| Formula | Space group | Theory | Result |
|---|---|---|---|
| La2MgAl | Fm-3m | r2SCAN | cell volume 467.8 Å³; number of formula units Z 4 |
| AgSb3Te4 | I4/mmm | r2SCAN | cell volume 477.3 Å³; number of formula units Z 2 |
| Sc3Rh4Zn | R-3m | r2SCAN | cell volume (hexagonal axes, 24 atoms) 374.9 Å³ |
| SnSi3Ge4 | R3m | GFN1-xTB (tight binding) | cell volume (hexagonal axes) 581.4 Å³; number of formula units Z 3 |